DFT results

Crystal; Space group; Theory; ω_upper/ω_lower of the lowest phonon gap (MLIP, 1 if none); ZPE (MLIP) [meV/atom]; S_vib (298 K, MLIP) [J/(mol K)]
BaSnSb₂S₆; C2/c; PET-MAD, harmonic, on a structure that the potential relaxed and DFT didn't; 1.18; 32.5; 361
CaIr₅Si₃; Pnma; PET-MAD, harmonic, on a structure that the potential relaxed and DFT didn't; 1.38; 40.0; 265.5